At the r²SCAN, harmonic, at constant volume level, LiLuScTaO₆ (No. 6) shows a CV(298 K) from r2SCAN harmonic phonons of 189 J/(mol K).

At the r²SCAN, harmonic, at constant volume level, double perovskite Ba₂ScNbO₆ shows a CV(298 K) from r2SCAN harmonic phonons of 204 J/(mol K).

According to r²SCAN, harmonic, at constant volume, TiGeO₄ (No. 65) has a CV(298 K) from r2SCAN harmonic phonons of 106.2 J/(mol K).

At the r²SCAN, harmonic, at constant volume level, Zr₅Si₃N (No. 193) shows a CV(298 K) from r2SCAN harmonic phonons of 197.1 J/(mol K).